Computed values

Formula & Symmetry & Functional & Result \\
\hline
orthorhombic La$_{2}$YMg$_{2}$ & Cmmm & DFT-r2SCAN & reflectance (450 nm) 63 %; reflectance (550 nm) 65 %; reflectance (633 nm) 64 %; reflectance (650 nm) 65 % \\
orthorhombic NiGeO$_{3}$ & Pmma & r2SCAN+U shifted to the HSE06 gap & refractive index at long wavelengths 1.91; electronic permittivity 3.66; refractive index at 589 nm 1.95; birefringence at long wavelengths 0.045; birefringence at 589 nm 0.040; Abbe number 30 \\